DFT results

Formula; Symmetry; Method; Result
MgNbZn2; P4/mmm; r2SCAN; "volume of the conventional unit cell 64.69 Å³; number of atoms in the cell 4"
CaSnSe3; R-3; r²SCAN+rVV10; volume of the conventional unit cell (hexagonal axes, Z = 6) 820.2 Å³